Simulation summary

* BaCaAgF7 in P2_1/c: r2SCAN E_hull 48 meV/atom, energy of cohesion 4.30 eV per atom, density 4.65 g/cm3
* C12H12Br6N6Re in P-1: r2SCAN+rVV10 E_hull 248 meV/atom, energy of cohesion 4.59 eV per atom, density 3.06 g/cm3, formation energy with SOC -0.097 eV per atom
* Na3CePr2S6 in C2/m: r2SCAN+rVV10 (remark: 4f levels left out) E_hull 0.0 meV/atom, density 3.86 g/cm3, M_tot (excl. Pr 4f) 1 μB per formula unit
* TlNpO3 in P4/mbm: r2SCAN+U E_hull 42 meV/atom, density 9.94 g/cm3
* CsRbCo2Cl6 in C2/c: r2SCAN+U+rVV10 E_hull 75 meV/atom, density 2.74 g/cm3
* RbAg2PSe4 in I222: r2SCAN+rVV10 E_hull 13 meV/atom, energy of cohesion 3.15 eV per atom, density 5.11 g/cm3
* BaPb4Zr2Ti3O15 in Pm: r2SCAN E_hull 26 meV/atom, energy of cohesion 6.03 eV per atom, density 7.43 g/cm3, formation energy with SOC -2.720 eV per atom
* NaPdAlF6 in P-31c: r2SCAN E_hull 28 meV/atom, energy of cohesion 4.41 eV per atom, density 3.95 g/cm3
* SrHI2 in C2/m: r2SCAN+rVV10 E_hull 16 meV/atom, energy of cohesion 3.24 eV per atom, density 4.07 g/cm3, formation energy with SOC -1.429 eV per atom
* FrU(PO4)2 in P-3m1: r2SCAN+U E_hull 0.0 meV/atom, density 4.61 g/cm3
* Na4Ho3BiO8 in R-3m: r2SCAN E_hull 29 meV/atom, density 6.89 g/cm3, formation energy with SOC -2.637 eV per atom
* K2Th2SnTe6 in C2/m: r2SCAN+rVV10 E_hull 19 meV/atom, energy of cohesion 4.23 eV per atom, density 5.40 g/cm3, formation energy with SOC -1.218 eV per atom
* SrCu2(BO3)2 in I4/mcm: r2SCAN E_hull 35 meV/atom, energy of cohesion 5.65 eV per atom, density 4.08 g/cm3; vs experiment: SrCu2(BO3)2 (tetragonal, I-42m): density = 4.1 g/cm³
* NdAlH6 in R-3m: r2SCAN (remark: 4f levels left out) E_hull 0.0 meV/atom, density 3.99 g/cm3
* CsPb2GaCl8 in P-1: r2SCAN+rVV10 E_hull 72 meV/atom, energy of cohesion 3.29 eV per atom, density 4.34 g/cm3, formation energy with SOC -1.531 eV per atom
* Na5AuO4 in C2/m: r2SCAN E_hull 0.0 meV/atom, energy of cohesion 3.28 eV per atom, density 4.29 g/cm3, formation energy with SOC -1.276 eV per atom
* C4H10ClNO in P-1: r2SCAN+rVV10 E_hull 217 meV/atom, energy of cohesion 4.01 eV per atom, density 1.38 g/cm3
* Fr2LiAlP2 in Ibam: r2SCAN+rVV10 E_hull 0.0 meV/atom, density 5.32 g/cm3, formation energy with SOC -0.745 eV per atom
* Ge2B2O5 in P1: r2SCAN E_hull 100 meV/atom, energy of cohesion 5.74 eV per atom, density 3.73 g/cm3
* Ag3Zr2F14 in P-1: r2SCAN E_hull 25 meV/atom, energy of cohesion 4.43 eV per atom, density 4.53 g/cm3
* NaAgPdCl6 in P4_2nm: r2SCAN E_hull 31 meV/atom, energy of cohesion 2.67 eV per atom, density 3.49 g/cm3
* Cu2MnSnTe2S2 in C2: r2SCAN E_hull 72 meV/atom, energy of cohesion 3.50 eV per atom, density 5.26 g/cm3, formation energy with SOC -0.408 eV per atom
* γ-LiFeO2 in I4_1/amd: r2SCAN+U E_hull 0.0 meV/atom, density 4.40 g/cm3; vs experiment: LiFeO2 (cubic, Fm-3m): density = 4.368 g/cm³ (single crystal)
* Ba2PuTiO6 in Fm-3m: r2SCAN E_hull 21 meV/atom, energy of cohesion 6.26 eV per atom, density 7.52 g/cm3, formation energy with SOC -3.375 eV per atom